Computed values

Compound; Symmetry; System; Functional; Remark; Result
NdTeF; P4/nmm; -; HSE06; 4f levels left out; "computed direct gap Eg^dir 1.13 eV; computed band gap with SOC 0.83 eV; computed spin-orbit-corrected direct band-gap energy 0.83 eV"
Pm-3m LaZn(111) on P63/mmc Ta4AlC3(0001); -; -; r²SCAN+rVV10; -; "work of separation (WoS) 3.19 J m-2; smallest cross-interface atomic separation 2.77 Å; Φ(LaZn) − Φ(Ta4AlC3) -1.55 eV"
CsAlSiO4; Pna21; -; r2SCAN; -; "electric field gradient (EFG) Vzz at cesium nuclei 3.12 ×10²¹ V/m²; quadrupole asymmetry parameter for cesium 0.54; absolute value of the nuclear quadrupole coupling constant of cesium 0.259 MHz; highest nuclear quadrupole resonance frequency of cesium 0.054 MHz; electric field gradient (EFG) Vzz at aluminum nuclei 0.22 ×10²¹ V/m²; quadrupole asymmetry parameter for aluminum 0.37"
La2ZrPd3Ge4; P-4m2; -; r2SCAN; -; formation energy from the elements -0.88 eV atom⁻¹
MoO(PO4); Cc; -; r²SCAN+U; -; average on-site plus induced spin moment μs per Mo 1 μ_B
baddeleyite (zirconium oxide); -; zirconium 3d core state, reference: zirconium, in space group 194; r2SCAN; -; "binding energy relative to the valence band maximum 179.62 eV; core-level ΔEb 0.82 eV; initial-state BE shift -1.29 eV; BE shift due to core-hole screening 2.11 eV"
SrCdInGa2; I-4m2; -; r2SCAN; -; "plasma energy ħω_p 4.77 eV; rms electron group velocity at EF 9.27 ×10⁵ m/s; ρ·λ 21.3 ×10⁻¹⁶ Ω m²; lowest free-carrier plasma energy 3.67 eV; maximum plasma frequency 5.24 eV; ρ × λ (best axis) 18.3 ×10⁻¹⁶ Ω m²"
V2SiSb3; P-4m2; -; PBEsol; -; "min. optical phonon freq. at Γ (imag. as negative) 96.38 1/cm; phonon-limited basal-plane resistivity at 300 K 110.3 μΩ cm; phonon-limited resistivity along the c axis at 300 K 123.4 μΩ cm; λe-ph 0.439; electron mean free path (EMFP) at 300 K 2.673 nm"
cubic GaN (110) with a LaOBr (001) overlayer; -; -; r²SCAN+rVV10; -; "work of separation (WoS) 0.265 J m-2; smallest cross-interface atomic separation 2.91 Å; interface dipole -0.474 eV"
ZrOs; Pm-3m; -; r2SCAN; -; "Raman efficiency (strongest line) 0 ×10⁻⁹ per cm per sr; Raman efficiency (total) 0 ×10⁻⁹ per cm per sr"
Zn2MoO4(TeO3); P21; -; r2SCAN; -; 46 component of the elastic stiffness tensor in Voigt notation 3.6 GPa
Sr2Ni4GeSi; P-3m1; -; r2SCAN; -; "real part of the dielectric function at 633 nm -1.0; dielectric loss factor ε″ at 633 nm wavelength 10"